Calculated properties

With r2SCAN with hybrid band edges, we obtain for amorphous Al0.7Ga0.3O1.5 on GaN (remark: a learned potential made the glass; this method failed a lab check: barrier for electrons) a conduction-band offset (Al₀.₇Ga₀.₃O₁.₅ minus GaN) of 1.744 eV.

Calculations on I4/mmm La2BiO2(101) on R-3m Cs2O(0001) with r2SCAN+rVV10 with HSE06 band edges (remark: this method failed a lab check: a barrier's change between two metals on one substrate) yield a Schottky barrier to the conduction band of 0.615 eV and a Schottky barrier to the valence band of 1.65 eV.

With r2SCAN+rVV10 with HSE06 band edges, we obtain for MgBr₂(0001) contacted by Co₂FeAl(111) (remark: this method failed a lab check: a barrier's change between two metals on one substrate) a Schottky barrier to the conduction band of 0.373 eV and a Schottky barrier to the valence band of 5.09 eV.

Calculations on Ni(111) on TiO2(110) (brookite structure) with r2SCAN+rVV10 with HSE06 band edges yield a Schottky barrier to the conduction band of 0.54 eV. Experimentally, Ni on TiO2 (rutile) has a Schottky barrier for electrons of 1.1 eV (film, 298 K, effective barrier, thermally grown oxide on Ti, current-voltage).

Calculations on PdSn₃ on top of GaN(0001̄) with r2SCAN with HSE06 band edges (remark: this method failed its lab check) yield a Schottky barrier to the conduction band of 1.41 eV and a Schottky barrier to the valence band of 1.75 eV.

Calculations on P4/nmm HfSiS(001) on Fd-3m Ge(100) with r2SCAN+rVV10 with HSE06 band edges (remark: this method failed a lab check: a barrier's change between two metals on one substrate) yield a Schottky barrier to the conduction band of 0.62 eV and a Schottky barrier to the valence band of 0.05 eV.

Calculations on OsP₂(101) contacted by TiN(100) with r2SCAN+rVV10 with HSE06 band edges (remark: this method failed a lab check: a barrier's change between two metals on one substrate) yield a Schottky barrier to the conduction band of 0.908 eV and a Schottky barrier to the valence band of 0.468 eV.

With r2SCAN+rVV10 with HSE06 band edges, we obtain for BaSi₂O₅(100) contacted by hexagonal C(0001) (remark: this method failed a lab check: a barrier's change between two metals on one substrate) a Schottky barrier to the conduction band of 5.01 eV and a Schottky barrier to the valence band of 1.67 eV.

With r2SCAN+rVV10 with HSE06 band edges, we obtain for BaSe(100) contacted by In(001) (remark: this method failed a lab check: a barrier's change between two metals on one substrate) a Schottky barrier to the conduction band of 0.694 eV and a Schottky barrier to the valence band of 1.97 eV.

With r2SCAN with HSE06 band edges, we obtain for Sc₃Si₅ on top of Si(001), with Bi segregated at the interface (remark: this method failed its lab check) a Schottky barrier to the conduction band of 0.08 eV and a Schottky barrier to the valence band of 1.04 eV.

Calculations on amorphous Ti1O1.22N0.52 on Ge with r2SCAN with hybrid band edges (remark: a learned potential made the glass; this method failed its lab check) yield a conduction-band offset (Ti₁O₁.₂₂N₀.₅₂ minus Ge) of 0.799 eV and a valence-band offset (Ge minus Ti₁O₁.₂₂N₀.₅₂) of 1.669 eV.

Calculations on the a-Dy₀.₈Si₀.₂O₁.₆–GaN interface with r2SCAN with hybrid band edges (remark: a learned potential made the glass; this method failed a lab check: barrier for electrons; 4f levels left out) yield a conduction-band offset (Dy₀.₈Si₀.₂O₁.₆ minus GaN) of 2.078 eV.

With r2SCAN+rVV10 with HSE06 band edges, we obtain for Pm-3m TbHg(111) on P63mc AlN(0001)A, fit 3 (remark: this method failed a lab check: a barrier's change between two metals on one substrate; 4f levels left out) a Schottky barrier to the conduction band of 2.90 eV and a Schottky barrier to the valence band of 2.74 eV.

With r2SCAN+rVV10 with HSE06 band edges, we obtain for BaTiSi₃O₉(112̄0) contacted by Ru₅Si₃(100) (remark: this method failed a lab check: a barrier's change between two metals on one substrate) a Schottky barrier to the conduction band of 1.14 eV and a Schottky barrier to the valence band of 3.93 eV.

Calculations on Ti3Pt on Si(111) with r2SCAN with HSE06 band edges (remark: this method failed its lab check) yield a Schottky barrier to the conduction band of 0.28 eV and a Schottky barrier to the valence band of 0.84 eV.

With r2SCAN with HSE06 band edges, we obtain for TiGe₂ on top of GaN(0001) (remark: this method failed its lab check) a Schottky barrier to the conduction band of 0.55 eV and a Schottky barrier to the valence band of 2.60 eV.

With r2SCAN+rVV10 with HSE06 band edges, we obtain for AlGa₃N₄(010) [wurtzite (11-20)] contacted by Sb₂Te(0001) (remark: this method failed a lab check: a barrier's change between two metals on one substrate) a Schottky barrier to the conduction band of 1.85 eV and a Schottky barrier to the valence band of 1.88 eV.

Calculations on polar orthorhombic ZrO₂(210) contacted by TiAl(101) with r2SCAN+rVV10 with HSE06 band edges (remark: this method failed a lab check: a barrier's change between two metals on one substrate) yield a Schottky barrier to the conduction band of 1.12 eV and a Schottky barrier to the valence band of 4.38 eV.

Calculations on the ML WSe₂/Fe(110) interface with r2SCAN+rVV10 with HSE06 band edges (remark: this method failed a lab check: a barrier's change between two contacts, against spectra) yield a Schottky barrier to the conduction band of 0.785 eV and a Schottky barrier to the valence band of 0.964 eV.

Calculations on Co in place of Ti at the interface of C49-TiSi2(010) on Si0.5Ge0.5(001) (1.62×10¹⁴ per cm²) with HSE06 (remark: another sort of site lies lower; an idealized interface; the same calculation in r2SCAN failed its lab check) yield an electron SBH of 0.50 eV and a p-type Schottky barrier height of 0.43 eV.

Calculations on I4/mcm Pt3Ge(211) on Immm Na2PtO2(011) with r2SCAN+rVV10 with HSE06 band edges (remark: this method failed a lab check: a barrier's change between two metals on one substrate) yield a Schottky barrier to the conduction band of 1.98 eV and a Schottky barrier to the valence band of 1.21 eV.

With r2SCAN+rVV10 with HSE06 band edges, we obtain for GaP(110) contacted by Co₂FeSi(110) (remark: this method failed a lab check: a barrier's change between two metals on one substrate) a Schottky barrier to the conduction band of 0.58 eV and a Schottky barrier to the valence band of 1.64 eV.

With r2SCAN+rVV10 with HSE06 band edges, we obtain for hexagonal MoS₂(0001) contacted by AuSn(101̄0) (remark: this method failed a lab check: a barrier's change between two metals on one substrate) a Schottky barrier to the conduction band of 0.439 eV and a Schottky barrier to the valence band of 1.01 eV.

With r2SCAN with HSE06 band edges, we obtain for ErSi on top of In₂AsP(110) (remark: this method failed a lab check: a barrier's change between two contacts on one III–V crystal; this method failed a lab check: a barrier's change between two nitrides or other such compounds on Si or Ge; 4f levels left out) a Schottky barrier to the conduction band of -0.46 eV and a Schottky barrier to the valence band of 1.21 eV.